DFT results

Formula, Symmetry, Case, observed, Functional, Calculated band gap [eV]
SiGe, #4, (2+2) SL, "Si0.5Ge0.5 (alloy, amorphous): optical gap 1.43 eV (film, hydrogenated a-Si,Ge:H, about 50 at.% Ge, magnetron sputtered, Tauc plot)", hybrid DFT (HSE06), 1.17